DFT results

1. W4S5Se3 in P3m1: rVV10 cell volume 235.1 Å³, number of atoms in the cell 12
2. hexagonal BaBiK in P-62m: r2SCAN cell volume (Z = 3) 385.6 Å³, volume per atom 42.85 Å³
3. monoclinic Ba7EuO16 in Cm: PBE0 cell volume 785.3 Å³, number of atoms in the cell 48
4. triclinic HfNb2Ta2 in P-1: PBEsol cell volume 91.36 Å³, number of formula units Z 1
5. tetragonal O2SbY2 in I4/mmm: r2SCAN cell volume 196.2 Å³, number of formula units Z 2
6. cubic AsAuBaSr in F-43m: MACE-MPA-0 (machine-learned potential) cell volume (16 atoms) 490.5 Å³
7. orthorhombic Pt2TiZn in Pmmn: r2SCAN cell volume 117.8 Å³, number of atoms in the cell 8
8. tetragonal O6Pb2SnZr in I4mm: PBEsol cell volume 281.1 Å³, number of formula units Z 2
9. trigonal Cd2SeTe in P3m1: PET-OMat-S (machine-learned potential) cell volume 132.2 Å³, number of atoms in the cell 4
10. monoclinic OS2Sb2 in C2/m: r²SCAN+rVV10 cell volume (20 atoms) 439.0 Å³
11. TiCoPtAl in I-4m2: r²SCAN-L cell volume (Z = 2) 109.5 Å³, volume per atom 13.68 Å³
12. hexagonal Al3Hf4 in P6/mmm: PBEsol cell volume 130.8 Å³, number of formula units Z 1, volume per atom 18.68 Å³
13. orthorhombic LaSbTe in Pnma: r2SCAN cell volume (Z = 4) 382.9 Å³
14. orthorhombic N3TaZn2 in Cmc2_1: r2SCAN cell volume (24 atoms) 302.0 Å³, volume per atom 12.58 Å³
15. rhombohedral CsF3O3Ru in R3: r²SCAN+rVV10 cell volume (hexagonal axes, 24 atoms) 394.3 Å³
16. Ti3Mo5 in Imm2: HISS cell volume (16 atoms) 249.4 Å³